First-principles data

r2SCAN+rVV10 with HSE06 band edges predicts that Cl on Se's site in GeAsSe (C2/m) (in the growth that favours it most) (remark: further charges may be stable) has a formation energy with the Fermi level at midgap of 1.12 eV.